Calculated properties

GGA-PBE gives Zr3In (Pm-3m, No. 221) a theoretical density of 7.22 g cm⁻³, a decomposition energy ΔE_d (compound minus competing phases) of -60 meV per atom, a cohesive energy E_c of 5.48 eV per atom and a DOS(E_F) of 0.72 per eV per atom.

r²SCAN+rVV10 gives V2OBr4 (C2/m) a theoretical density of 4.79 g cm⁻³, a decomposition energy ΔE_d (compound minus competing phases) of 143 meV per atom, a cohesive energy E_c of 4.05 eV per atom and a DOS(E_F) of 0.51 per eV per atom.

r2SCAN meta-GGA predicts that Co2TiGe (Fm-3m, No. 225) has a theoretical density of 8.10 g cm⁻³, a cohesive energy E_c of 5.01 eV per atom and a DOS(E_F) of 0.199 per eV per atom.

r²SCAN+rVV10 gives Li2AlCl5 (P2_1, No. 4) a theoretical density of 1.91 g cm⁻³, a decomposition energy ΔE_d (compound minus competing phases) of 30 meV per atom and a cohesive energy E_c of 3.66 eV per atom.

r²SCAN+rVV10 gives CsMnCl3 (R-3m) a theoretical density of 3.62 g cm⁻³, a decomposition energy ΔE_d (compound minus competing phases) of -24 meV per atom and a cohesive energy E_c of 3.67 eV per atom. As measured, it has a density of 3.48 g/cm³ (CsMnCl3 I (rhombohedral, 9-layer), immersion).

r²SCAN+U predicts that Mn3O4 (C2/c, No. 15) has a theoretical density of 4.63 g cm⁻³. Experimentally, Mn3O4 (hausmannite, I41/amd) has a density of 4.84 g/cm³ (given as specific gravity).

r2SCAN meta-GGA predicts that RaSr2 (P63/mmc) has a theoretical density of 3.37 g cm⁻³ and a cohesive energy E_c of 1.63 eV per atom.

r2SCAN meta-GGA predicts that ordered Cs0.5Rb1.5S (P-4m2, No. 115) has a theoretical density of 3.08 g cm⁻³, a decomposition energy ΔE_d (compound minus competing phases) of 13 meV per atom and a cohesive energy E_c of 2.68 eV per atom.